Simulation summary

| Crystal | Space group | Functional | Result |
|---|---|---|---|
| calcium indium oxide | Cmcm, #63 | r2SCAN | frequency of the highest phonon mode 642 1/cm; highest zone-centre LO frequency 642 1/cm; DOS-weighted average phonon frequency ωav 309 1/cm; θD (from mean phonon frequency) 592 K; maximum phonon gap 0 1/cm; zero-point vibrational energy 57.4 meV atom⁻¹ |
| Ba2InAsS5 | Cmc21 | HSE06 with spin–orbit coupling | Seebeck coefficient S of the undoped material at 900 K -162 μV/K |